When CaMg3Cu2 (P6/mmm) is calculated with r2SCAN, the width of the energy range where the principal components of Re ε differ in sign is 0.00 eV and the average interband ε₂ between 800 and 2500 nm is 42.

We ran r2SCAN on AuPt3Sc4 (R-3m) and found that its width of the energy range where the principal components of Re ε differ in sign is 0.00 eV and its average interband ε₂ between 800 and 2500 nm is 18.

We ran r2SCAN on AuCu3Ga4La2 (P-4m2) and found that its width of the energy range where the principal components of Re ε differ in sign is 0.00 eV and its average interband ε₂ between 800 and 2500 nm is 32.

When EuInNi5 (R-3m) is calculated with r2SCAN, the width of the energy range where the principal components of Re ε differ in sign is 0.00 eV and the average interband ε₂ between 800 and 2500 nm is 53.

When AgIn3La2Pd2Y (Amm2) is calculated with r2SCAN, the width of the energy range where the principal components of Re ε differ in sign is 0.00 eV and the average interband ε₂ between 800 and 2500 nm is 31.

We ran r2SCAN on AgGa3Y4 (P4/mmm) and found that its width of the energy range where the principal components of Re ε differ in sign is 0.00 eV and its average interband ε₂ between 800 and 2500 nm is 28.

We ran r2SCAN on ZnGa4Al (C2/c) and found that its width of the energy range where the principal components of Re ε differ in sign is 0.00 eV and its average interband ε₂ between 800 and 2500 nm is 80.

When AlAu6Ba2In (C2/m) is calculated with r2SCAN, the width of the energy range where the principal components of Re ε differ in sign is 0.00 eV and the average interband ε₂ between 800 and 2500 nm is 38.

We ran r2SCAN on Al7Mg6 (R-3m) and found that its width of the energy range where the principal components of Re ε differ in sign is 0.00 eV and its average interband ε₂ between 800 and 2500 nm is 86.

When CaCu2Ga4Y (Amm2) is calculated with r2SCAN, the width of the energy range where the principal components of Re ε differ in sign is 0.00 eV and the average interband ε₂ between 800 and 2500 nm is 33.

When BaRh2Zn (R3m) is calculated with r2SCAN, the width of the energy range where the principal components of Re ε differ in sign is 0.00 eV and the average interband ε₂ between 800 and 2500 nm is 21.

We ran r2SCAN on AuIrMg2 (P4/mmm) and found that its width of the energy range where the principal components of Re ε differ in sign is 0.00 eV and its average interband ε₂ between 800 and 2500 nm is 35.

When Ag5In4 (P-1) is calculated with r2SCAN, the width of the energy range where the principal components of Re ε differ in sign is 0.00 eV and the average interband ε₂ between 800 and 2500 nm is 42.

When La2AgZn3 (Fmmm) is calculated with r2SCAN, the width of the energy range where the principal components of Re ε differ in sign is 0.00 eV and the average interband ε₂ between 800 and 2500 nm is 42.

We ran r2SCAN on NbRu2Ta6 (C2/m) and found that its width of the energy range where the principal components of Re ε differ in sign is 0.00 eV and its average interband ε₂ between 800 and 2500 nm is 55.

We ran r2SCAN on BaCa2MgZn4 (R-3m) and found that its width of the energy range where the principal components of Re ε differ in sign is 0.00 eV and its average interband ε₂ between 800 and 2500 nm is 44.

When Au6YZn6 (Immm) is calculated with r2SCAN, the width of the energy range where the principal components of Re ε differ in sign is 0.00 eV and the average interband ε₂ between 800 and 2500 nm is 66.

We ran r2SCAN on Al4Au8La (I4/mmm) and found that its width of the energy range where the principal components of Re ε differ in sign is 0.00 eV and its average interband ε₂ between 800 and 2500 nm is 48.

When AsIn2Rh5 (Pbam) is calculated with r2SCAN, the width of the energy range where the principal components of Re ε differ in sign is 0.00 eV and the average interband ε₂ between 800 and 2500 nm is 45.

When HfNb2Au (P4mm) is calculated with r2SCAN, the width of the energy range where the principal components of Re ε differ in sign is 0.00 eV and the average interband ε₂ between 800 and 2500 nm is 53.

We ran r2SCAN on Ag7Al3Ca2 (P2/m) and found that its width of the energy range where the principal components of Re ε differ in sign is 0.00 eV and its average interband ε₂ between 800 and 2500 nm is 34.

When GaPdSc2 (P4/mmm) is calculated with r2SCAN, the width of the energy range where the principal components of Re ε differ in sign is 0.00 eV and the average interband ε₂ between 800 and 2500 nm is 19.

When Al3Ba2Ca3Ge4 (P-62m) is calculated with r2SCAN, the width of the energy range where the principal components of Re ε differ in sign is 0.17 eV and the average interband ε₂ between 800 and 2500 nm is 6.7.

When Au2GeMgSr (Imm2) is calculated with r2SCAN, the width of the energy range where the principal components of Re ε differ in sign is 0.00 eV and the average interband ε₂ between 800 and 2500 nm is 20.

We ran r2SCAN on DyPd2Ga (Pnma) and found that its width of the energy range where the principal components of Re ε differ in sign is 0.00 eV and its average interband ε₂ between 800 and 2500 nm is 32.

When CuAuZn2 (I4/mmm) is calculated with r2SCAN, the width of the energy range where the principal components of Re ε differ in sign is 0.00 eV and the average interband ε₂ between 800 and 2500 nm is 16.

When Au6Ca2Zn9 (P6/mmm) is calculated with r2SCAN, the width of the energy range where the principal components of Re ε differ in sign is 0.00 eV and the average interband ε₂ between 800 and 2500 nm is 33.

When FrKPo4 (P4/mmm) is calculated with r2SCAN+rVV10, the width of the energy range where the principal components of Re ε differ in sign is 3.68 eV and the average interband ε₂ between 800 and 2500 nm is 0.44.

We ran r2SCAN on Au5Ca4Mg (P4/mmm) and found that its width of the energy range where the principal components of Re ε differ in sign is 0.00 eV and its average interband ε₂ between 800 and 2500 nm is 11.

We ran r2SCAN on Mo3Nb3V2 (Immm) and found that its width of the energy range where the principal components of Re ε differ in sign is 0.00 eV and its average interband ε₂ between 800 and 2500 nm is 54.

When La3RhTe2 (I4/mmm) is calculated with r2SCAN+rVV10, the width of the energy range where the principal components of Re ε differ in sign is 0.00 eV and the average interband ε₂ between 800 and 2500 nm is 6.6.

When Sc8Ti (I4/mmm) is calculated with r2SCAN, the width of the energy range where the principal components of Re ε differ in sign is 0.00 eV and the average interband ε₂ between 800 and 2500 nm is 33.